Calculated properties

| compound | space group | system | theory | remark | result |
|---|---|---|---|---|---|
| CsSb2S4 | P-1 | - | r2SCAN+rVV10 | - | single-crystal elastic constant C24 4.1 GPa; single-crystal elastic constant C25 2.1 GPa; single-crystal elastic constant C26 -2.3 GPa; single-crystal elastic constant C34 -8.1 GPa; single-crystal elastic constant C35 7.5 GPa; single-crystal elastic constant C36 1.1 GPa |
| Al4InAs4Sb | I-4m2 | - | DFT (PBEsol) | - | transverse sound velocity vt of the polycrystalline aggregate 2.815 km s⁻¹; Debye temperature from elastic constants 319.1 K |
| CuHBS3O12 | P-1 | - | r2SCAN+U | - | ΔEf -1.51 eV/atom |
| amorphous aluminum silicon oxynitride (Si/(Al+Si) = 0.32, N/(N+O) = 0.31) | - | - | r2SCAN+rVV10 | a learned potential made the glass | mass density (ρ) 3.039 g/cm^3; Young's modulus E 172.819 GPa; average cation coordination number 4.283; bond length averaged over all bonds 1.794 angstrom; formation energy relative to the pure elements -2.491 eV/atom |
| tetradymite-type Bi2TeSe2 | - | Te interstitial, in the growth that favours it most | r2SCAN+rVV10 with HSE06 band edges | further charges may be stable | defect formation energy ΔHD,q (q = +4, EF = EV) -0.56 eV; defect formation energy ΔHD,q (q = +3, EF = EV) 0.20 eV; defect formation energy ΔHD,q (q = +2, EF = EV) 0.67 eV |
| Ti8GeBi2 | C2/m | - | DFT (r2SCAN) | - | total spin magnetic moment with spin-orbit coupling 1.06 μB per formula unit |
| GaAuO2 | R-3m | at 5 GPa | DFT (PBEsol) | - | mean atomic volume 11.6 Å³ per atom |
| CeTeCl | Pnma | - | r2SCAN+rVV10 | - | maximum spin moment within an atomic sphere 1.01 μB |
| Cs2CuI2Cl4 | I4/mmm | - | r2SCAN+rVV10 | - | effective hole mass parallel to the ab plane 0.94 mₑ |
| Co2MoTa3 | Fmm2 | - | DFT (r2SCAN) | - | single-crystal elastic constant C11 418 GPa; single-crystal elastic constant C12 150 GPa; single-crystal elastic constant C13 169 GPa; single-crystal elastic constant C22 353 GPa; single-crystal elastic constant C23 224 GPa; single-crystal elastic constant C33 370 GPa |
| Na2CuN4O12 | P2_1/c | - | r2SCAN+U | - | ΔEf -0.81 eV/atom |
| Al4Cd7CaAs4S8 | R3m | - | r2SCAN+rVV10 | - | magnetic moment per atom 0.00 μB/atom |
| Bi3NiTe | P2_1/m | - | r2SCAN+rVV10 | - | wavelength of the reflectance dip 660 nm; dip reflectivity R_dip 54 % |
| V2Fe2Co | Cmc21 | - | r2SCAN+SOC | - | spin-only magnetisation 0.59 T |
| CmTeF | P4/nmm | - | DFT (r2SCAN) | - | minimum Cm–F interatomic distance 2.58 angstrom; minimum Cm–Te interatomic distance 3.18 angstrom |
| alpha-quartz SiO2 | P3_221 | complex of Ga on the Si site and Mg on the Si site | hybrid DFT (HSE06) | Ga_Si–Mg_Si(-3) may not be converged | binding energy Eb (positive = bound) for Fermi level at the conduction band minimum -2.12 eV |